First-principles data

Task: estimate the PBEsol+DMFT result for TiNbSi4(110) [C2/m] (10.2 Å slab).
Answer: Sommerfeld coefficient γ 7.482 mJ/(mol K²)

Q: What does r2SCAN meta-GGA give for Ti3Ni12Ga [P-6m2]?
A: The hull distance is 10 meV per atom, the cohesive energy of the solid is 4.96 eV atom⁻¹, the Fermi-level density of states is 0.52 per eV per atom, the bare electronic specific heat coefficient γ is 19.7 mJ/(mol K²) and the volumetric mass density is 8.43 g/cm³.

Task: estimate the r2SCAN meta-GGA result for HfZrAl2 [P4/mmm].
Answer: hull distance 83 meV per atom, cohesive energy of the solid 5.24 eV atom⁻¹, Fermi-level density of states 0.66 per eV per atom, bare electronic specific heat coefficient γ 6.24 mJ/(mol K²), volumetric mass density 7.11 g/cm³ and formation enthalpy with spin-orbit coupling -0.433 eV atom⁻¹

Task: estimate the r2SCAN+rVV10, harmonic result for K2In2Te3 [C2/m].
Answer: r2SCAN ratio of the top to the bottom of the first phonon gap (1 if gapless) 1.08, E_ZPE (r2SCAN) 18.3 meV per atom and S_vib(298 K, r2SCAN) 329.7 J/(mol K)

Q: What does r2SCAN meta-GGA give for YMg2GaGe2 [Pmc2_1]?
A: The hull distance is 130 meV per atom, the cohesive energy of the solid is 3.44 eV atom⁻¹, the Fermi-level density of states is 0.39 per eV per atom, the bare electronic specific heat coefficient γ is 5.46 mJ/(mol K²) and the volumetric mass density is 4.80 g/cm³.

Q: What does PBEsol+DMFT give for TiZn2 [P-3m1]?
A: The Sommerfeld coefficient γ is 5.580 mJ/(mol K²).

Q: What does r2SCAN meta-GGA give for Cr3Ni12Al [P4/mmm]?
A: The hull distance is 17 meV per atom, the cohesive energy of the solid is 4.46 eV atom⁻¹, the Fermi-level density of states is 0.97 per eV per atom, the bare electronic specific heat coefficient γ is 36.6 mJ/(mol K²) and the volumetric mass density is 8.40 g/cm³.

Task: estimate the r2SCAN meta-GGA result for VMoIr2 [P4/mmm].
Answer: hull distance 53 meV per atom, cohesive energy of the solid 6.56 eV atom⁻¹, Fermi-level density of states 0.82 per eV per atom, bare electronic specific heat coefficient γ 7.72 mJ/(mol K²), volumetric mass density 15.52 g/cm³ and formation enthalpy with spin-orbit coupling -0.421 eV atom⁻¹

Q: What does r2SCAN meta-GGA give for TaCu2Al [P4/mmm]?
A: The lowest optical phonon frequency at Γ (imaginary shown as negative) is 133.8 1/cm, the mean linear thermal expansivity at 300 K is 10.27 ×10⁻⁶ K⁻¹, the macroscopic Grüneisen parameter at 300 K is 1.827, the heat capacity at 300 K under constant pressure is 95.68 J/(mol K) and the S(298.15 K) is 128.04 J/(mol K).

Task: estimate the r2SCAN+U, quasi-harmonic to first order, at constant pressure, with the electrons' part, if any result for CaLaCrTiO6 [Pc].
Answer: constant-pressure heat capacity Cp at 300 K calculated with r2SCAN+U 198 J/(mol K)

Task: estimate the r2SCAN+rVV10 result for CaI2 [P-3m1].
Answer: S_vib(50 K) 30.9 J/(mol K), S_vib(100 K) 66.6 J/(mol K), S_vib(200 K) 112.8 J/(mol K), S_vib(298 K) 141.6 J/(mol K), S_vib(600 K) 193.2 J/(mol K) and S_vib(1000 K) 231.0 J/(mol K)
Experiment gives it a standard entropy of 142 J/(mol K) (single crystal, 298 K).

Task: estimate the r2SCAN meta-GGA result for YCoRh2B [P4/mmm].
Answer: hull distance 44 meV per atom, cohesive energy of the solid 5.81 eV atom⁻¹, Fermi-level density of states 0.31 per eV per atom, bare electronic specific heat coefficient γ 3.70 mJ/(mol K²) and volumetric mass density 8.68 g/cm³

Task: estimate the r2SCAN meta-GGA result for HoCoGe [Pnma].
Answer: CV at 50 K 23.7 J/(mol K), CV at 100 K 51.3 J/(mol K), CV at 200 K 67.5 J/(mol K), CV at 298 K 71.4 J/(mol K), CV at 600 K 74.1 J/(mol K) and CV at 1000 K 74.4 J/(mol K)

Q: What does PET-OMAD-S (machine-learned potential) give for TiO2(B) (TiO2) [C2/m]?
A: The lowest optical phonon frequency at Γ (imaginary shown as negative) is 115.2 1/cm, the mean linear thermal expansivity at 300 K is 3.963 ×10⁻⁶ K⁻¹, the macroscopic Grüneisen parameter at 300 K is 0.836, the heat capacity at 300 K under constant pressure is 56.31 J/(mol K) and the S(298.15 K) is 52.02 J/(mol K).
Experimentally, TiO2 (phase not stated) has a Grüneisen parameter of 1.28. Experimentally, TiO2 (rutile, P42/mnm) has a linear thermal expansion coefficient of 8.4 10⁻⁶/K, a heat capacity of 55.1 J/(mol K) (298.15 K) and a standard entropy of 50.29 J/(mol K) (298 K).

Q: What does r2SCAN meta-GGA give for Pd5CuAg4 [P4/mmm]?
A: The hull distance is 15 meV per atom, the cohesive energy of the solid is 3.66 eV atom⁻¹, the Fermi-level density of states is 0.40 per eV per atom, the bare electronic specific heat coefficient γ is 9.5 mJ/(mol K²) and the volumetric mass density is 11.04 g/cm³.

Task: estimate the r2SCAN meta-GGA result for monoclinic Ag2CO3.
Answer: S_vib(50 K) 27.0 J/(mol K), S_vib(100 K) 64.8 J/(mol K), S_vib(200 K) 121.2 J/(mol K), S_vib(298 K) 160.8 J/(mol K), S_vib(600 K) 243.0 J/(mol K) and S_vib(1000 K) 312.6 J/(mol K)
In the lab, it shows a standard entropy of 167.4 J/(mol K) (298 K).

Task: estimate the PBEsol+DMFT result for a (001) surface slab of Ti5Ru6As (thickness ≈ 13 Å, indices referred to the ordered cell, V substituted for the outermost Ti).
Answer: Sommerfeld coefficient γ 30.86 mJ/(mol K²)

Task: estimate the PBEsol+DMFT result for NbSSe [P3m1].
Answer: Sommerfeld coefficient γ 8.598 mJ/(mol K²)

Task: estimate the r2SCAN meta-GGA result for PdPt2Sb2 [R-3m].
Answer: hull distance 2 meV per atom, cohesive energy of the solid 4.53 eV atom⁻¹, Fermi-level density of states 0.35 per eV per atom, bare electronic specific heat coefficient γ 4.15 mJ/(mol K²), volumetric mass density 12.33 g/cm³ and formation enthalpy with spin-orbit coupling -0.394 eV atom⁻¹

Q: What does PBEsol+DMFT give for PdNi2P(010) [Cmcm] (8.3 Å slab)?
A: The Sommerfeld coefficient γ is 7.516 mJ/(mol K²).

Q: What does PBEsol+DMFT give for CaNi4S2O6 [P-3m1]?
A: The Sommerfeld coefficient γ is 95.38 mJ/(mol K²).

Task: estimate the DFT (PBEsol) result for In2Al2PBi3 [P-4m2].
Answer: lowest optical phonon frequency at Γ (imaginary shown as negative) 26.41 1/cm, mean linear thermal expansivity at 300 K 4.871 ×10⁻⁶ K⁻¹, macroscopic Grüneisen parameter at 300 K 0.533, heat capacity at 300 K under constant pressure 188.32 J/(mol K) and S(298.15 K) 325.20 J/(mol K)

Task: estimate the PBEsol+DMFT result for WCoNi2 [I4/mmm].
Answer: Sommerfeld coefficient γ 7.460 mJ/(mol K²)

Task: estimate the r2SCAN meta-GGA result for BaMg3Ag [P2_1/m].
Answer: hull distance 59 meV per atom, cohesive energy of the solid 2.11 eV atom⁻¹, Fermi-level density of states 0.48 per eV per atom, bare electronic specific heat coefficient γ 5.70 mJ/(mol K²) and volumetric mass density 3.81 g/cm³

Q: What does r2SCAN+U give for Mn2GeO4 [Pnma]?
A: The S_vib(50 K) is 8.4 J/(mol K), the S_vib(100 K) is 35.7 J/(mol K), the S_vib(200 K) is 95.2 J/(mol K), the S_vib(298 K) is 144.9 J/(mol K), the S_vib(600 K) is 250.6 J/(mol K) and the S_vib(1000 K) is 335.3 J/(mol K).

Q: What does r2SCAN meta-GGA give for K2EuTa2O7 [I4/mmm]?
A: The hull distance is 0.0 meV per atom, the cohesive energy of the solid is 6.30 eV atom⁻¹, the Fermi-level density of states is 0.21 per eV per atom, the bare electronic specific heat coefficient γ is 5.9 mJ/(mol K²), the volumetric mass density is 6.80 g/cm³ and the formation enthalpy with spin-orbit coupling is -2.995 eV atom⁻¹.

Task: estimate the r2SCAN meta-GGA result for Sc2Ag [I4/mmm].
Answer: hull distance 38 meV per atom, cohesive energy of the solid 3.80 eV atom⁻¹, Fermi-level density of states 0.82 per eV per atom, bare electronic specific heat coefficient γ 5.82 mJ/(mol K²) and volumetric mass density 5.07 g/cm³

Task: estimate the PET-OMAD-S (machine-learned potential) result for TaPd [P4/mmm].
Answer: lowest optical phonon frequency at Γ (imaginary shown as negative) 123.8 1/cm, mean linear thermal expansivity at 300 K 11.08 ×10⁻⁶ K⁻¹, linear thermal expansivity normal to the c-axis at 300 K 12.86 ×10⁻⁶ K⁻¹, αc at 300 K 7.503 ×10⁻⁶ K⁻¹, macroscopic Grüneisen parameter at 300 K 2.541 and heat capacity at 300 K under constant pressure 49.28 J/(mol K)

Task: estimate the r2SCAN+rVV10 result for Y8Ge3PSe3 [R-3m].
Answer: hull distance 77 meV per atom, cohesive energy of the solid 5.45 eV atom⁻¹, Fermi-level density of states 0.30 per eV per atom, bare electronic specific heat coefficient γ 10.5 mJ/(mol K²) and volumetric mass density 5.15 g/cm³

Q: What does PBEsol+DMFT give for Pt2Ni5Al7 [P2/m]?
A: The Sommerfeld coefficient γ is 13.38 mJ/(mol K²).

Task: estimate the r2SCAN meta-GGA result for Mg4Pd15Zn [P4/mmm].
Answer: hull distance 19 meV per atom, cohesive energy of the solid 3.92 eV atom⁻¹, Fermi-level density of states 0.93 per eV per atom, bare electronic specific heat coefficient γ 43.8 mJ/(mol K²) and volumetric mass density 9.69 g/cm³

Q: What does PBEsol+DMFT give for CrMn2Si [Fm-3m]?
A: The Sommerfeld coefficient γ is 10.796 mJ/(mol K²).